[r2SCAN meta-GGA] Co2AgAl (P3m1), +2% uniaxial strain along [1-100] (remark: without LO-TO splitting): top zone-centre optical mode = 327 cm-1
[r2SCAN with HSE06 band edges] NbGa3 on AlN(000-1) (remark: this method failed its lab check): Schottky barrier height for electrons = 2.18 eV, Schottky barrier height for holes = 3.43 eV
[r2SCAN+U] FeIn(BO3)2 (R-3): second-order elastic constant C15 = -7.1 GPa
[r2SCAN meta-GGA] tetragonal Mn3Rh4Ga intermetallic (I4/mmm): Mn 3d orbital occupancy per atom = 5.5, DOS-weighted average of E − E_F over occupied Mn 3d states = -2.83 eV, Rh 4d orbital occupancy per atom = 8.5, DOS-weighted average of E − E_F over occupied Rh 4d states = -2.65 eV, Ga 4s orbital occupancy per atom = 1.2, DOS-weighted average of E − E_F over occupied Ga 4s states = -7.29 eV
[r2SCAN+rVV10] hexagonal disodium diselenide (Na2Se2) (P-62m): distance to the convex hull = 20 meV atom⁻¹, cohesion energy = 2.88 eV atom⁻¹, density = 3.34 g/cm³ [observed: Na2Se2 (Li2O2 type, P63/mmc): density 3.35 g/cm³]
[PET-MAD-S 1.6 (machine-learned potential)] hexagonal yttrium disilicide (YSi2) (P6/mmm), [0001] axis strained uniaxially by +0.8%: lowest zone-centre optic mode frequency (negative when imaginary) = 154.3 cm-1
[r2SCAN+rVV10] rhombohedral silver scandium sulfide (AgScS2) (R3m), (10-11) facet: surface formation energy = 0.7 J m⁻²
[r2SCAN+rVV10] monoclinic copper molybdenum selenide (CuMo6Se6) (C2/m): CIELAB lightness L* = 71, colour parameter a* = -1, color parameter b* = -3, chroma (C*_ab) = 3
[r2SCAN meta-GGA] Sc2MnInC (P4/mmm): ħω_p (intraband, unscreened) = 3.27 eV, minimum Drude plasma frequency over polarization directions = 2.83 eV, lowest plasmon excitation energy = 14.15 eV, solar absorptance α_s (opaque) = 52 %, T_lum (film thickness 10 nm) = 28 %, width of the energy range where the principal components of Re ε differ in sign = 0.00 eV
[HSE06 + SOC] monoclinic silver scandium fluoride (Ag5ScF8) (C2), mobile electrons: S (300 K, doping 1e+18 cm⁻³) = -413 uV/K, S (300 K, doping 1e+19 cm⁻³) = -222 uV/K, S (300 K, doping 1e+20 cm⁻³) = -73 uV/K
[r2SCAN+U and HSE06] monoclinic vanadyl molybdate (VMoO5) (Cm): frequency of the strongest IR mode = 482 cm-1, absolute infrared intensity of the most intense band = 3014 km/mol, IR intensity summed over all modes = 8939 km/mol, highest polar LO phonon frequency = 1011 cm-1
[r2SCAN meta-GGA] orthorhombic lanthanum rhodium palladium germanide (La2RhPdGe4) (Amm2): volume-normalized absorption cross section of a small nanosphere in water (400–700 nm) = 18 μm²/μm³, volume-normalized absorption cross section of a small nanosphere in water (700–1350 nm) = 7.2 μm²/μm³
[r2SCAN meta-GGA] tetragonal GeSiO4 (I-4): E_f = -2.4 eV atom⁻¹
[DFT (PBEsol)] BaLuCuS2Se (Cmcm): electron effective mass m* = 0.63 m_0
[HSE06 hybrid DFT] rhombohedral CdGaSbS (R3m), substitutional O on the Sb site (O_{Sb}): charge-state transition level (+1/0) referenced to the VBM = 0.90 eV, donor ionization energy (+1/0) = 0.01 eV
[DFT (PBEsol)] tetragonal Sc2Pd2PBiO2 (P4mm): lowest zone-centre optic mode frequency (negative when imaginary) = 35.88 cm-1
[r2SCAN meta-GGA] trigonal Hg5BeS3Se3 (P3m1): mean atomic volume = 26 Å³/atom
[r2SCAN meta-GGA] monoclinic La2NSeF (C2/m): second-order elastic constant C46 = 1.6 GPa
[WC] orthorhombic strontium palladium oxide (Sr2PdO4) (Cmmm): lowest zone-centre optic mode frequency (negative when imaginary) = 92.57 cm-1
[r2SCAN+rVV10] MoSBr (F-43m): density = 5.60 g/cm³, E_compound − E_competing phases = -44 meV atom⁻¹, cohesion energy = 4.45 eV atom⁻¹
[r2SCAN shifted to the HSE06 gap] rhombohedral Cs6PoO6 (R-3): long-wavelength refractive index = 1.89, electronic contribution to the dielectric constant = 3.57, n(589 nm) = 1.96, birefringence Δn at long wavelengths = 0.009, Δn at 589 nm = 0.012, direct optical absorption onset E_onset at 1 μm⁻¹ = 3.13 eV
[r2SCAN meta-GGA] tetragonal zirconium nickel phosphide (ZrNi4P2) (P42/mnm): a-axis resistivity at 300 K = 47 μΩ cm, c-axis resistivity at 300 K = 37 μΩ cm
[HSE06 hybrid DFT] Zn(IO3)2 (P21): net spin moment = 0.0 μB per atom
[r2SCAN+U] trigonal ScCrTeO6 (P-31c): incompressibility = 179 GPa